Computed values

With r2SCAN, we obtain for marcasite-type ruthenium diantimonide an elastic stiffness C11 of 251 GPa, an elastic stiffness C12 of 85.4 GPa, an elastic stiffness C13 of 79.0 GPa, an elastic stiffness C22 of 296 GPa, an elastic stiffness C23 of 34.3 GPa and an elastic stiffness C33 of 207 GPa.
Calculations on InGa2N3 [#36] with r2SCAN yield an elastic stiffness C44 of 81.9 GPa, an elastic stiffness C55 of 78.9 GPa and an elastic stiffness C66 of 89.4 GPa.